{"compound": "Li2SnSe3", "space_group": "Cc", "method": "PBE", "magnetic moment [μB/formula unit]": 0.00}
{"compound": "Fe3Cr3O8", "space_group": "R-3m", "method": "r2SCAN", "magnetic moment [μB per formula unit]": 4.55}